Calculated properties

Hole transport in Sr$_2$Bi$_2$O$_2$S$_3$ in #12 was studied in r2SCAN+SOC, where its Seebeck coefficient S at T = 600 K and doping concentration 1e+18 cm⁻³ equals 568 uV/K, its Seebeck coefficient S at T = 600 K and doping concentration 1e+19 cm⁻³ equals 373 uV/K, its Seebeck coefficient S at T = 600 K and doping concentration 1e+20 cm⁻³ equals 199 uV/K and its Seebeck coefficient S at T = 600 K and doping concentration 1e+21 cm⁻³ equals 76 uV/K.
Within r2SCAN+rVV10, MnSn$_4$ in #139 is found to have a ρ$_{calc}$ of 7.02 g/cc.
The (001) surface of Sc5AsSe4 in Immm (ending in ScSe over Se) was studied in r2SCAN, where its tensile surface stress τ averaged over in-plane directions equals 1.4 N/m.
Within r2SCAN, Ag2Au2Ge in C2/m is found to have a V$_{zz}$ at the Ge nucleus of -3.67 ×10²¹ V/m², a η of the EFG at Ge of 0.17, an abs(C$_Q$) for Ge of 17.4 MHz and a frequency of the uppermost Ge NQR line of 2.90 MHz.
A nitrogen-for-sulfur substitution in a sheet of TiSSe (1 in 12) was studied in PBEsol, where its cell length a equals 3.399 Å, its geometric thickness (center to center of the outermost atoms) equals 3.045 Å, its ⟨d$_{NN}$⟩ (dopant site, 3-fold coordination) equals 1.907 Å and its per-atom area change ΔA/A$_0$ equals -0.884 %.
Zr$_2$BiP in #160 was studied in r2SCAN, where its P 3p orbital occupancy per atom equals 3.7 and its phosphorus 3p band centre (filled states only, Fermi level at zero) equals -4.27 eV.
Within r2SCAN+SOC, electrons in chalcopyrite CuGaSe2 in I-42d (remark: The undoped crystal's own electrons and holes change the coefficient by 10 μV/K or more up to 10¹⁸ per cm³ at 900 K, and the second set's often at heavier doping and lower temperature too. Those values hang on the gap, and on giving electrons and holes the same relaxation time. r2SCAN usually makes a gap too narrow. HSE06 gives these bands a gap of 1.30 eV) is found to have a Seebeck coefficient S at T = 900 K and doping concentration 1e+18 cm⁻³ of -263 uV/K, a Seebeck coefficient S at T = 900 K and doping concentration 1e+19 cm⁻³ of -163 uV/K and a Seebeck coefficient S at T = 900 K and doping concentration 1e+20 cm⁻³ of -70 uV/K.
TiMn$_2$C in #139 (double counting: fixed, bands: r2scan, kelvin: 600) was studied in r2SCAN+DMFT at 600 K with a fixed double counting, where its proportion of states on the magnetic ions at the poorer edge of the DMFT band gap, defined as 0 if the gap is absent or set by a broad band equals 0.00 %.
Ba$_4$Y$_2$Cu$_5$PdO$_{14}$ in #69 was studied in r2SCAN+U, where its Ba 5d partial density of states at the Fermi level per eV per Ba atom equals 0.025, its Y 4d partial density of states at the Fermi level per eV per Y atom equals 0.006, its Cu 3d partial density of states at the Fermi level per eV per Cu atom equals 0.12, its Pd 4d partial density of states at the Fermi level per eV per Pd atom equals 0.84 and its O 2p partial density of states at the Fermi level per eV per O atom equals 0.20.
Within r2SCAN, the 193Ir Mössbauer spectrum of VRhIr4 in Cmmm is found to have an average Mössbauer isomer shift (IS) referenced to iridium metal of 0.52 mm/s.
Within r2SCAN, RhCuGe2 in Pmc21 is found to have a plasma energy of 4.37 eV, an RMS Fermi velocity of 6.17 ×10⁵ m/s, a λ × ρ$_0$ of 17.3 ×10⁻¹⁶ Ω m², a minimum plasma energy ħω_p of 2.63 eV, a highest plasma frequency ω$_p$ in any direction of 5.05 eV and a ρ × λ (best axis) of 13.0 ×10⁻¹⁶ Ω m².
Within r2SCAN, Ta$_{14}$AuS$_2$ in #148 is found to have a V$_{zz}$ at the S nucleus of -2.97 ×10²¹ V/m², a η of the EFG at S of 0.00, an abs(C$_Q$) for S of 4.99 MHz and a frequency of the uppermost S NQR line of 2.49 MHz.